| crystal | space group | functional | calculated single-spin-channel band gap [eV] |
|---|---|---|---|
| WV2TlO8 | C2/m | HSE06 | 3.54 |
| SrAlP2O8 | P-3m1 | HSE06 | 7.83 |
| TlCoTc2O8 | C2/m | HSE06 | 3.79 |
| LiPu3Br8 | R-3m | HSE06 | 5.50 |
| SnAg3F8 | C222 | HSE06 | 2.94 |